r²SCAN+U predicts that tetragonal O2W [P42/mnm] (remark: metallic, and in good metals electrons carry most of the heat) has a K/μ of 2.62, a speed of sound (longitudinal) of 6.20 km/s, a speed of sound (transverse waves) of 3.12 km/s, an average sound velocity of 3.49 km/s, a TD of 458 K and a minimum phonon thermal conductivity of 1.3 W m⁻¹ K⁻¹.
r2SCAN gives cubic AgAlLaMg [F-43m] (remark: metallic, and in good metals electrons carry most of the heat) a K/μ of 2.36, a speed of sound (longitudinal) of 4.14 km/s, a speed of sound (transverse waves) of 2.15 km/s, an average sound velocity of 2.41 km/s, a TD of 251 K and a minimum phonon thermal conductivity of 0.57 W m⁻¹ K⁻¹.
As measured, SSn (Pnma) has a longitudinal speed of sound of 3715 m/s (ultrasonic pulse echo), a transverse speed of sound of 1701 m/s, or 1.701 km/s (ultrasonic pulse echo) and a Debye temperature of 270 K (orthorhombic, 80 K). r²SCAN+rVV10 predicts that alpha-SSn [Pnma] has a K/μ of 1.43, a speed of sound (longitudinal) of 3.55 km/s, a speed of sound (transverse waves) of 2.13 km/s, an average sound velocity of 2.36 km/s, a TD of 242 K and a minimum phonon thermal conductivity of 0.52 W m⁻¹ K⁻¹.
r2SCAN predicts that tetragonal Ba5GaZn4 [P4/mmm] (remark: metallic, and in good metals electrons carry most of the heat) has a K/μ of 1.44, a speed of sound (longitudinal) of 3.04 km/s, a speed of sound (transverse waves) of 1.82 km/s, an average sound velocity of 2.02 km/s, a TD of 186 K and a minimum phonon thermal conductivity of 0.36 W m⁻¹ K⁻¹.